{"compound": "TiSi2(010) [Cmcm]/MnPd(001) stack", "method": "r2SCAN+rVV10", "ideal work of separation [J/m^2]": 3.19, "closest atomic contact across the interface [Å]": 2.43, "Φ(TiSi2) − Φ(MnPd) [eV]": 0.861}
{"compound": "LaZn5(11-21)/Nb2C(100) stack", "method": "r2SCAN+rVV10", "ideal work of separation [J/m^2]": 3.33, "closest atomic contact across the interface [Å]": 2.13, "Φ(LaZn5) − Φ(Nb2C) [eV]": 0.40}
{"compound": "MgCO3(10-14)/BaHI(001) stack", "method": "r2SCAN+rVV10", "ideal work of separation [J/m^2]": 0.282, "closest atomic contact across the interface [Å]": 3.13, "interface dipole potential [eV]": 0.129}
{"compound": "InTe(110)/Pd2Si(11-21) stack", "method": "r2SCAN+rVV10", "ideal work of separation [J/m^2]": 1.25, "closest atomic contact across the interface [Å]": 2.67, "Φ(InTe) − Φ(Pd2Si) [eV]": -0.682}
{"compound": "TaNi3(010)/FeCo(110) stack", "method": "r2SCAN+rVV10", "ideal work of separation [J/m^2]": 4.53, "closest atomic contact across the interface [Å]": 2.19, "Φ(TaNi3) − Φ(FeCo) [eV]": -0.21}
{"compound": "Pnnm PtO2(100) on Pm-3m CsPbCl3(110)", "method": "r2SCAN+rVV10", "ideal work of separation [J/m^2]": 1.19, "closest atomic contact across the interface [Å]": 2.26, "interface dipole potential [eV]": 1.41}